First-principles data

compound & space group & system & method & remark & result \\
\hline
Ba3Al4O9 & P-1 & O vacancy, site 2i at 0.04 0.79 0.37 & r2SCAN with HSE06 band edges & further charges may be stable & (+1/+2) level relative to the valence band maximum 3.30 eV; (+1/+2) level's depth below the conduction band minimum 2.12 eV; (0/+1) level relative to the valence band maximum 3.62 eV; (0/+1) level's depth below the conduction band minimum 1.79 eV \\
Na$_2$AgCeBr$_6$ & C2 & - & r2SCAN+U & - & energy above the ground-state hull 25 meV atom⁻¹; density ρ 4.10 g cm⁻³ \\
ZnAlAsS & R3m & $\mathrm{Li_{Zn}}$ & r2SCAN with HSE06 band edges & further charges may be stable & ZPL position for electron capture by a center of charge 0 1.92 eV; relaxation energy for electron capture in charge state 0 0.62 eV; mean phonon energy ħω for electron capture at q = 0 34 meV; lower limit on the Huang–Rhys factor for electron capture by a center of charge 0 18.4; classical barrier for nonradiative electron capture in the 0 charge state 0.68 eV; PL peak position for radiative electron capture by the 0 charge state 1.30 eV \\
Bi2MnNiO6 & P21/c & - & PBEsol+DMFT & - & max. long-lived d moment (PM state) 2.940 Bohr magnetons; maximum equal-time d-shell moment 3.128 Bohr magnetons \\
C$_{14}$H$_{28}$N$_2$O$_8$ & P-1 & - & r2SCAN+rVV10 & - & elastic constant C$_{45}$ 6.7 GPa; elastic constant C$_{46}$ -1.7 GPa; elastic constant C$_{56}$ -1.0 GPa \\
Ba$_8$Sr$_8$Ca$_7$GdMo$_8$O$_{47}$N & P1 & - & r2SCAN & - & energy relative to competing phases 16 meV atom⁻¹ \\
(101)-oriented Ba$_2$SrWO$_6$ surface & I4/m & terminated by a half-occupied layer of Sr over O & r2SCAN & - & surface formation energy 1.02 J/m2 \\
InBi & P4/nmm & - & HSE06 with spin–orbit coupling & - & thermopower of the undoped material at room temperature assuming DOS-proportional scattering 13 uV/K; thermopower of the undoped material at 600 K assuming DOS-proportional scattering 13 uV/K; thermopower of the undoped material at 900 K assuming DOS-proportional scattering 17 uV/K \\
ScPd$_3$Zn$_2$ & Cmmm & - & r2SCAN & - & density of states at the Fermi level 0.26 per eV per atom \\
Li$_3$Rh$_2$IrO$_6$ & C2/m & - & r2SCAN & - & hole effective mass along a direction 13° from [10−1] 6.0 mₑ; effective mass of holes in the b direction 12 mₑ; hole effective mass along a direction 17° from [101] 13 mₑ \\
Ga$_3$AlAsN$_3$ & Pm & - & r2SCAN+SOC & - & mean atomic volume 13.7 A^3/atom \\
HgGeSe & C2/m & - & r2SCAN+rVV10 & - & main component V$_{zz}$ of the EFG tensor at Ge -6.47 ×10²¹ V/m²; Ge-site field-gradient asymmetry parameter 0.63; magnitude of C$_Q$(Ge) 30.7 MHz; frequency of the uppermost Ge NQR line 4.94 MHz; main component V$_{zz}$ of the EFG tensor at Se -3.50 ×10²¹ V/m²; Se-site field-gradient asymmetry parameter 0.01 \\
Lu2Hf2O7 & C2/m & - & MACE-MPA-0 (machine-learned potential) & - & K$_0$ 122 GPa \\
YbPtIn$_2$ & Cmcm & - & r2SCAN & - & electron occupation of the 5d subshell per ytterbium atom 1.8; normalized first moment of the occupied Yb 5d projected density of states about E$_F$ -3.59 eV; electron occupation of the 4f subshell per ytterbium atom 13.7; normalized first moment of the occupied Yb 4f projected density of states about E$_F$ -0.28 eV; electron occupation of the 5d subshell per platinum atom 9.0; normalized first moment of the occupied Pt 5d projected density of states about E$_F$ -3.49 eV \\
Cs3B6H12Se4Br & P63mc & (11-20) surface, ending in Cs over 2 H and B2H2Se & r2SCAN & - & occupied surface-state energy relative to the VBM 0.43 eV; surface LUMO depth below the bulk conduction band minimum 0.70 eV; mean of the two principal surface stresses (tension positive) -0.1 N/m \\
NbCrB & Pnma & - & r2SCAN & - & real part ε$_1$ of the complex permittivity for 633 nm light 6.9; optical dielectric constant (imaginary part, 633 nm) 26 \\
Sr$_4$Hf$_3$RuO$_{12}$ & P4/mmm & - & PBEsol & - & DOS near E$_F$ (about ±0.4 eV) 0.187 states/eV per atom; spin polarisation near the Fermi level -5.50 %; maximum spin magnetic moment on a single atom 0.985 Bohr magnetons \\
Mn2Nb3VO12 & Pc & - & r2SCAN+U shifted to the HSE06 gap & - & calculated absorption threshold measured from the band-gap energy 0.04 eV; direct optical absorption onset E$_{onset}$ at 10 μm⁻¹ 2.88 eV; direct absorption coefficient at 589 nm 0.00 per μm; ideal solar cell efficiency for a 0.5 μm thick absorber with direct absorption only 14.1 % \\
MgMoN$_2$ & P6$_3$/mmc & under uniaxial strain of +2% in the [0001] direction, other dimensions fixed & r2SCAN+SOC & - & total energy per atom referenced to zero strain 6.469 meV atom⁻¹; applied uniaxial stress (σ > 0 for tension) 10.59 GPa \\
Pb$_4$ZrTi$_3$O$_{12}$ & I4mm & - & r2SCAN & - & linear thermal expansion coefficient α$_a$ at room temperature 14.3 ppm/K; thermal expansion coefficient along the b axis at room temperature 14.3 ppm/K; axial thermal expansivity α$_c$ at room temperature -20.0 ppm/K \\
AgCd2InS4 & Cm & - & an optimally tuned hybrid (PBE-based, with a spin-orbit correction) & - & calculated optimally tuned hybrid-functional separation between the lowest direct gap and the fundamental gap 0.00 eV \\
K$_2$Au$_2$PuTe$_4$ & C2/m & - & r2SCAN+rVV10 & - & abs(m$_{spin}$) on Pu (SOC) 4.55 Bohr magnetons \\
NaZnSiO3(OH) & P212121 & - & r2SCAN & signs depend on the cell's orientation & ionic contribution to the Pockels coefficient r$_{52}$ 0.00 pm/V; ionic contribution to the Pockels coefficient r$_{63}$ -0.08 pm/V; ionic contribution to the Pockels coefficient r$_{41}$ -0.06 pm/V \\
Ca$_2$Si(001) (Pnma) with an Y$_4$C$_5$(010) (Pbam) overlayer & - & - & r2SCAN+rVV10 & - & minimum atom–atom distance between film and substrate 1.86 Å; interface dipole 0.149 eV \\